Calculated properties

Formula, Space group, Case, Functional, Result
pyrite-type SiP2, -, -, DFT (r2SCAN), unscreened Drude plasma energy 2.80 eV; lowest plasmon energy ħω_pl 0.64 eV; width of the transparency window above the plasmon 0.96 eV; solar absorptance of an opaque sample 56 %; visible light transmission (VLT) through a 10 nm film 21 %; absorptive part ε_2 of the interband dielectric function averaged from 800 to 2500 nm 0.33
HfZr2S(310) surface, P4_2/n, -, DFT (r2SCAN), E_vac − E_F 3.30 eV
C10H12FeN6O2PdS4, P-1, -, r2SCAN+rVV10, second-order elastic constant C11 19.4 GPa; second-order elastic constant C12 11.9 GPa; second-order elastic constant C13 10.0 GPa; second-order elastic constant C22 28.1 GPa; second-order elastic constant C23 20.4 GPa; second-order elastic constant C33 31.4 GPa
Zn(IO3)2, P2_1, -, r2SCAN shifted to the HSE06 gap, threshold energy for direct absorption of 1 per micrometer 4.82 eV; calculated optical absorption onset relative to E_g 0.07 eV; threshold energy for direct absorption of 10 per micrometer 5.13 eV; α at 589 nm (direct transitions only) 0.00 per μm; η_max of an ideal 0.5 μm thick solar cell (direct transitions only) 0.0 %
Sr2V2O7, C2/m, substitutional europium on the strontium site, r2SCAN with HSE06 band edges, PL band width W(300 K) for hole capture by the 0 state 0.49 eV
YMgGa(10-10) surface, P-62m, "outermost layer YMgGa, subsurface Mg", DFT (r2SCAN), E_vac − E_F 3.49 eV
WFe3P2, P2_1/m, -, DFT (r2SCAN), volume per atom 11.7 Å³/atom
La7Zr5Os3O28, R-3m, -, hybrid DFT (HSE06), calculated minimum direct band gap 2.16 eV
Zr2Mn3Si, P6_3/mmc, -, DFT (r2SCAN), Zr 4d partial density of states at the Fermi level per eV per Zr atom 0.57; Mn 3d partial density of states at the Fermi level per eV per Mn atom 0.56; Si 3p partial density of states at the Fermi level per eV per Si atom 0.20
AgIn6Se7, R-3, -, anisotropic Eliashberg theory in r2SCAN, "T_c (anisotropic Eliashberg, r2SCAN) 4.2 K"
RbK2BN2, I4/mmm, -, DFT (r2SCAN), m_n* parallel to the (001) plane 0.40 m₀; c-axis electron effective mass 0.51 m₀
Hf6SiBi2, P-62m, -, DFT (r2SCAN), color coordinate L* 81; colour parameter a* -7; CIELAB b* 12; C* (CIELAB color) 13
Cd2SnSiAs4, I-4, Sb on Sn's site, r2SCAN+rVV10 with HSE06 band edges, ε(+1/0) − E_v 0.91 eV; E_c − ε(+1/0) 0.00 eV
Ba5(BO3)3Cl, C222_1, -, hybrid DFT (HSE06), electronic dielectric constant 2.99; real part of the refractive index 1.73; optical birefringence 0.026; optical reflectivity at photon energies below E_g 0.071; electronic contribution to the polarizability 29.5 Å³ per formula unit
BaCuO2, C2/m, -, r2SCAN+U, volume per atom 22.0 Å³/atom
Ga5Al3Te3Se5, P3m1, -, r2SCAN+D3(BJ), lattice parameter along the a axis 3.875 angstrom; c lattice constant 33.04 angstrom; calculated density 4.665 g cm⁻³; nearest-neighbor distance averaged over all atoms 2.494 angstrom; shortest center-to-vertex distance in the Ga coordination polyhedron 2.414 angstrom; longest Ga–X distance (X = first-shell neighbor) 2.611 angstrom